Computed values

1. amorphous Al2O3, Si on O's site, mean over sites: HSE (remark: this method missed its lab check; a learned potential made the glass; often inside a band) unrelaxed charge transition level from E_VBM, -1 → -2 in the -1 geometry 6.21 eV, vertical (Franck–Condon) -1 → -2 transition level below the CBM -0.74 eV
2. a-SrTiO3, interstitial carbon (C_i), mean over sites: HSE (remark: this method missed its lab check; a learned potential made the glass; often inside a band) unrelaxed charge transition level from E_VBM, +3 → +4 in the +3 geometry -0.08 eV, vertical (Franck–Condon) +3 → +4 transition level below the CBM 4.93 eV, unrelaxed charge transition level from E_VBM, +2 → +3 in the +2 geometry -0.16 eV, vertical (Franck–Condon) +2 → +3 transition level below the CBM 4.96 eV
3. a-InGaZnO4, ruthenium on the indium site (Ru_In), mean over sites: HSE (remark: this method missed its lab check; a learned potential made the glass) unrelaxed charge transition level from E_VBM, 0 → +1 in the 0 geometry 1.38 eV, vertical (Franck–Condon) 0 → +1 transition level below the CBM 1.31 eV, unrelaxed charge transition level from E_VBM, -1 → 0 in the -1 geometry 2.65 eV, vertical (Franck–Condon) -1 → 0 transition level below the CBM 0.04 eV
4. a-Al2SiO5, tungsten on the aluminum site (W_Al), mean over sites: HSE (remark: this method missed its lab check; a learned potential made the glass; HSE06 spreads holes too much in silica) unrelaxed charge transition level from E_VBM, 0 → +1 in the 0 geometry 1.82 eV, vertical (Franck–Condon) 0 → +1 transition level below the CBM 3.92 eV, unrelaxed charge transition level from E_VBM, -1 → 0 in the -1 geometry 2.97 eV, vertical (Franck–Condon) -1 → 0 transition level below the CBM 2.77 eV
5. a-HfSiO4, rhenium on the hafnium site (Re_Hf), mean over sites: HSE (remark: this method missed its lab check; a learned potential made the glass) unrelaxed charge transition level from E_VBM, -1 → 0 in the -1 geometry 2.37 eV, vertical (Franck–Condon) -1 → 0 transition level below the CBM 3.57 eV
6. a-La2O3, niobium on the lanthanum site (Nb_La), mean over sites: HSE (remark: this method missed its lab check; a learned potential made the glass) unrelaxed charge transition level from E_VBM, +1 → +2 in the +1 geometry 2.35 eV, vertical (Franck–Condon) +1 → +2 transition level below the CBM 2.41 eV, unrelaxed charge transition level from E_VBM, 0 → +1 in the 0 geometry 2.62 eV, vertical (Franck–Condon) 0 → +1 transition level below the CBM 2.16 eV, unrelaxed charge transition level from E_VBM, -1 → 0 in the -1 geometry 2.86 eV, vertical (Franck–Condon) -1 → 0 transition level below the CBM 1.92 eV
7. a-Si2N2O, interstitial carbon (C_i), mean over sites: HSE (remark: this method missed its lab check in oxides; a learned potential made the glass) unrelaxed charge transition level from E_VBM, +2 → +1 in the +2 geometry 3.12 eV, vertical (Franck–Condon) +2 → +1 transition level below the CBM 1.65 eV, unrelaxed charge transition level from E_VBM, +1 → +2 in the +1 geometry -0.21 eV, vertical (Franck–Condon) +1 → +2 transition level below the CBM 4.90 eV, unrelaxed charge transition level from E_VBM, +1 → 0 in the +1 geometry 2.78 eV, vertical (Franck–Condon) +1 → 0 transition level below the CBM 1.91 eV
8. a-LaAlO3, interstitial carbon (C_i), mean over sites: HSE (remark: this method missed its lab check; a learned potential made the glass) unrelaxed charge transition level from E_VBM, -1 → 0 in the -1 geometry 2.07 eV, vertical (Franck–Condon) -1 → 0 transition level below the CBM 3.20 eV, unrelaxed charge transition level from E_VBM, -2 → -1 in the -2 geometry 2.40 eV, vertical (Franck–Condon) -2 → -1 transition level below the CBM 2.87 eV, unrelaxed charge transition level from E_VBM, -3 → -2 in the -3 geometry 1.82 eV, vertical (Franck–Condon) -3 → -2 transition level below the CBM 3.44 eV
9. a-SiN1.333, sulfur on the nitrogen site (S_N), mean over sites: HSE (remark: this method missed its lab check in oxides; a learned potential made the glass; only 2 of 6 sites gave a value) unrelaxed charge transition level from E_VBM, +2 → +1 in the +2 geometry 1.33 eV, vertical (Franck–Condon) +2 → +1 transition level below the CBM 2.83 eV, unrelaxed charge transition level from E_VBM, -1 → 0 in the -1 geometry 1.55 eV, vertical (Franck–Condon) -1 → 0 transition level below the CBM 2.46 eV
10. a-ZrSiO4, tungsten on the zirconium site (W_Zr), mean over sites: HSE (remark: this method missed its lab check; a learned potential made the glass; only 3 of 6 sites gave a value) unrelaxed charge transition level from E_VBM, 0 → -1 in the 0 geometry 5.67 eV, vertical (Franck–Condon) 0 → -1 transition level below the CBM -0.09 eV
11. amorphous Ga2O3, interstitial N, mean over sites: HSE (remark: this method missed its lab check; a learned potential made the glass) unrelaxed charge transition level from E_VBM, 0 → +1 in the 0 geometry 0.18 eV, vertical (Franck–Condon) 0 → +1 transition level below the CBM 3.57 eV, unrelaxed charge transition level from E_VBM, -1 → 0 in the -1 geometry 0.84 eV, vertical (Franck–Condon) -1 → 0 transition level below the CBM 2.91 eV, unrelaxed charge transition level from E_VBM, -3 → -2 in the -3 geometry 1.11 eV, vertical (Franck–Condon) -3 → -2 transition level below the CBM 2.64 eV
12. a-ZrO2, platinum on the zirconium site (Pt_Zr), mean over sites: HSE (remark: this method missed its lab check; a learned potential made the glass; often inside a band) unrelaxed charge transition level from E_VBM, -3 → -4 in the -3 geometry 5.25 eV, vertical (Franck–Condon) -3 → -4 transition level below the CBM 0.01 eV
13. amorphous Zr2Al2O7, interstitial B, mean over sites: HSE (remark: this method missed its lab check; a learned potential made the glass; only 2 of 6 sites gave a value) unrelaxed charge transition level from E_VBM, +2 → +1 in the +2 geometry 4.94 eV, vertical (Franck–Condon) +2 → +1 transition level below the CBM 0.42 eV
14. a-TeO2, antimony on the tellurium site (Sb_Te), mean over sites: HSE (remark: this method missed its lab check; a learned potential made the glass; only 2 of 6 sites gave a value) unrelaxed charge transition level from E_VBM, +1 → 0 in the +1 geometry 3.54 eV, vertical (Franck–Condon) +1 → 0 transition level below the CBM 0.38 eV, unrelaxed charge transition level from E_VBM, -1 → 0 in the -1 geometry 0.14 eV, vertical (Franck–Condon) -1 → 0 transition level below the CBM 3.82 eV
15. amorphous Ta2O5, Fe on Ta's site, mean over sites: HSE (remark: this method missed its lab check; a learned potential made the glass) unrelaxed charge transition level from E_VBM, 0 → -1 in the 0 geometry 3.09 eV, vertical (Franck–Condon) 0 → -1 transition level below the CBM 1.80 eV, unrelaxed charge transition level from E_VBM, -1 → -2 in the -1 geometry 3.16 eV, vertical (Franck–Condon) -1 → -2 transition level below the CBM 1.72 eV, unrelaxed charge transition level from E_VBM, -2 → -1 in the -2 geometry 0.48 eV, vertical (Franck–Condon) -2 → -1 transition level below the CBM 4.41 eV
16. a-La2Hf2O7, tungsten on the hafnium site (W_Hf), mean over sites: HSE (remark: this method missed its lab check; a learned potential made the glass) unrelaxed charge transition level from E_VBM, +2 → +1 in the +2 geometry 4.18 eV, vertical (Franck–Condon) +2 → +1 transition level below the CBM 1.15 eV, unrelaxed charge transition level from E_VBM, +1 → +2 in the +1 geometry 1.92 eV, vertical (Franck–Condon) +1 → +2 transition level below the CBM 3.41 eV, unrelaxed charge transition level from E_VBM, +1 → 0 in the +1 geometry 4.73 eV, vertical (Franck–Condon) +1 → 0 transition level below the CBM 0.60 eV
17. a-Y2O3, lutetium on the yttrium site (Lu_Y), mean over sites: HSE (remark: this method missed its lab check; a learned potential made the glass; only 3 of 6 sites gave a value) unrelaxed charge transition level from E_VBM, +1 → 0 in the +1 geometry 2.08 eV, vertical (Franck–Condon) +1 → 0 transition level below the CBM 3.09 eV
18. amorphous Sc2O3, interstitial N, mean over sites: HSE (remark: this method missed its lab check; a learned potential made the glass) unrelaxed charge transition level from E_VBM, -1 → 0 in the -1 geometry 1.04 eV, vertical (Franck–Condon) -1 → 0 transition level below the CBM 4.42 eV, unrelaxed charge transition level from E_VBM, -2 → -1 in the -2 geometry 0.81 eV, vertical (Franck–Condon) -2 → -1 transition level below the CBM 4.65 eV, unrelaxed charge transition level from E_VBM, -2 → -3 in the -2 geometry 4.21 eV, vertical (Franck–Condon) -2 → -3 transition level below the CBM 1.25 eV
19. a-Al2HfO5, zirconium on the aluminum site (Zr_Al), mean over sites: HSE (remark: this method missed its lab check; a learned potential made the glass) unrelaxed charge transition level from E_VBM, 0 → +1 in the 0 geometry 3.22 eV, vertical (Franck–Condon) 0 → +1 transition level below the CBM 2.51 eV, unrelaxed charge transition level from E_VBM, -1 → 0 in the -1 geometry 3.43 eV, vertical (Franck–Condon) -1 → 0 transition level below the CBM 2.25 eV
20. a-Al2MgO4, antimony on the aluminum site (Sb_Al), mean over sites: HSE (remark: this method missed its lab check; a learned potential made the glass) unrelaxed charge transition level from E_VBM, 0 → +1 in the 0 geometry 0.26 eV, vertical (Franck–Condon) 0 → +1 transition level below the CBM 4.92 eV, unrelaxed charge transition level from E_VBM, -1 → 0 in the -1 geometry 2.85 eV, vertical (Franck–Condon) -1 → 0 transition level below the CBM 2.32 eV
21. a-HfO2, germanium on the hafnium site (Ge_Hf), mean over sites: HSE (remark: this method missed its lab check; a learned potential made the glass) unrelaxed charge transition level from E_VBM, +1 → 0 in the +1 geometry 2.46 eV, vertical (Franck–Condon) +1 → 0 transition level below the CBM 3.14 eV, unrelaxed charge transition level from E_VBM, -1 → 0 in the -1 geometry 1.58 eV, vertical (Franck–Condon) -1 → 0 transition level below the CBM 4.04 eV, unrelaxed charge transition level from E_VBM, -1 → -2 in the -1 geometry 4.36 eV, vertical (Franck–Condon) -1 → -2 transition level below the CBM 1.25 eV
22. a-TiO2, titanium self-interstitial (Ti_i), mean over sites: HSE (remark: this method missed its lab check; a learned potential made the glass; only 1 of 6 sites gave a value) unrelaxed charge transition level from E_VBM, +4 → +3 in the +4 geometry 3.81 eV, vertical (Franck–Condon) +4 → +3 transition level below the CBM 0.41 eV
23. a-Hf2Si2N2O5, fluorine on the nitrogen site (F_N), mean over sites: HSE (remark: this method missed its lab check in oxides; a learned potential made the glass; only 3 of 6 sites gave a value) unrelaxed charge transition level from E_VBM, +1 → +2 in the +1 geometry 0.88 eV, vertical (Franck–Condon) +1 → +2 transition level below the CBM 3.49 eV, unrelaxed charge transition level from E_VBM, -1 → 0 in the -1 geometry 2.88 eV, vertical (Franck–Condon) -1 → 0 transition level below the CBM 1.49 eV
24. a-GeO2, nickel on the germanium site (Ni_Ge), mean over sites: HSE (remark: this method missed its lab check; a learned potential made the glass; often inside a band) unrelaxed charge transition level from E_VBM, 0 → +1 in the 0 geometry -0.21 eV, vertical (Franck–Condon) 0 → +1 transition level below the CBM 5.48 eV, unrelaxed charge transition level from E_VBM, -1 → -2 in the -1 geometry 5.72 eV, vertical (Franck–Condon) -1 → -2 transition level below the CBM -0.50 eV